First-principles data

| Compound | Space group | System | Method | Mean lattice thermal conductivity at 300 K by the Boltzmann equation in PBEsol [W/(m K)] | Lattice thermal conductivity in its worst direction at 300 K by the Boltzmann equation in PBEsol [W/(m K)] | Ratio of the best direction's lattice thermal conductivity to the worst's at 300 K by the Boltzmann equation in PBEsol | Mean width of the phonons, as a share of their frequency, at 300 K by the Boltzmann equation in PBEsol [%] | Share of the lattice thermal conductivity that is tunnelling between modes at 300 K by the Boltzmann equation in PBEsol [%] |
|---|---|---|---|---|---|---|---|---|
| Dy2TeS2 | Immm | temperature: 300 | Boltzmann equation in PBEsol | 2.28 | 1.33 | 2.34 | 7.90 | 4.23 |